Computed values

* Ba2LuPaO6 (space group No. 148): DFT-r2SCAN atomic volume 16.4 A^3/atom